Crystal; Space group; Functional; Remark; Result
A15 V3Sn; Pm-3n; vdW-DF2; -; "unit cell volume 129.0 Å³; number of formula units Z 2; volume per atom 16.12 Å³"
rhombohedral BTO; -; GGA-PBE; -; "unit cell volume (hexagonal axes) 202.1 Å³; number of formula units Z 3"
InGa2SbAs2; P3m1; PET-OMAD-S (machine-learned potential); -; "unit cell volume 158.9 Å³; number of atoms in the cell 6; volume per atom 26.48 Å³"
sodium ditelluride; P6_3/mmc; r²SCAN+rVV10; -; "unit cell volume 250.2 Å³; number of formula units Z 2"
K2Am3O6; C2/m; r²SCAN; -; "unit cell volume (22 atoms) 410.5 Å³; volume per atom 18.66 Å³"
InB4PSb4; I-4; HSE; -; "unit cell volume 376.4 Å³; number of formula units Z 2; volume per atom 18.82 Å³"
SrPbRu2O6; I-42m; SevenNet-l3i5 (machine-learned potential); -; unit cell volume (Z = 2) 252.8 Å³
BeZn2Te3; Cmc2_1; r²SCAN+D3(BJ)-ATM; -; "unit cell volume 625.2 Å³; number of atoms in the cell 24; volume per atom 26.05 Å³"
M'-type yttrium tantalate; -; GGA-PBE; -; unit cell volume (12 atoms) 150.5 Å³
Si3GeSn2; P3m1; PET-OMat-S (machine-learned potential); -; unit cell volume (6 atoms) 155.5 Å³
Cs2MgTiTe4; I-42m; r²SCAN; -; "unit cell volume 629.4 Å³; number of atoms in the cell 16"
Ir3CuAl6; P3m1; GGA-PBEsol; -; unit cell volume (Z = 1) 153.8 Å³
NaLiZrF6; P312; vdW-DF3-opt2; -; unit cell volume (Z = 1) 113.1 Å³
cesium strontium chloride; Imma; GGA-PBE; -; "unit cell volume (20 atoms) 734.4 Å³; volume per atom 36.72 Å³"
K2SnSeTe; P2_1/m; GGA-PBEsol; -; unit cell volume (10 atoms) 380.1 Å³
O3-NaScO2; -; DFT-LDA; -; unit cell volume (hexagonal axes, 12 atoms) 133.3 Å³
InGaMgO4; R3m; MACE-MPA-0 (machine-learned potential); -; "unit cell volume (hexagonal axes) 253.6 Å³; number of atoms in the cell 21"
PrHoS3; Cmcm; r²SCAN; -; unit cell volume (Z = 4) 478.4 Å³
Hf4AuCu; C2/m; GGA-PBE; -; unit cell volume (Z = 2) 236.9 Å³
Mn4S3Se; Cm; HISS; not the ground state; unit cell volume (16 atoms) 380.6 Å³
ScNiAl4; Cmcm; GGA-PBE; -; "unit cell volume 392.2 Å³; number of atoms in the cell 24; volume per atom 16.34 Å³"
W2O5I2; C2/c; r²SCAN+D4; -; "unit cell volume 724.0 Å³; number of atoms in the cell 36; volume per atom 20.11 Å³"
InAlPSb; P3m1; HSE; -; "unit cell volume 218.5 Å³; number of formula units Z 2"
K4Na4SOSe2; I4mm; r²SCAN; -; unit cell volume (24 atoms) 611.0 Å³